{"formula": "cubic Sc2O3", "sg": "No. 206", "case": "N_O–N_O complex", "xc": "PBE0", "pairing energy (positive if bound) for (N_O-N_O)[3+] formed from N_O[+] + N_O[2+] [eV]": 3.80, "pairing energy (positive if bound) for (N_O-N_O)[2+] formed from N_O[0] + N_O[2+] [eV]": 3.89, "pairing energy (positive if bound) for (N_O-N_O)[+] formed from N_O[0] + N_O[+] [eV]": 2.99, "pairing energy (positive if bound) for (N_O-N_O)[2-] formed from N_O[-] + N_O[-] [eV]": -0.26}
{"formula": "ZnY2C", "sg": "No. 194", "xc": "r2SCAN", "V_zz(Y) [×10²¹ V/m²]": 2.41, "EFG asymmetry (Y)": 0.00, "V_zz(Zn) [×10²¹ V/m²]": -4.49, "EFG asymmetry (Zn)": 0.00, "Zn NQCC (absolute value) [MHz]": 13.2, "frequency of the uppermost Zn NQR line [MHz]": 3.97}
{"formula": "Ga2InTlBr8", "sg": "No. 119", "xc": "r²SCAN+rVV10 shifted to the HSE06 gap", "zero-frequency electronic refractive index": 1.94, "optical permittivity ε_opt": 3.78, "optical constant n at 589 nm": 2.03, "long-wavelength refractive-index anisotropy": 0.002, "birefringence at 589 nm": 0.023, "constringence": 14}
{"formula": "MoTaTi", "sg": "No. 156", "xc": "r2SCAN", "perceptual lightness L*": 78, "CIELAB a*": 3, "CIELAB b*": 1, "C* value in CIELAB color space": 4}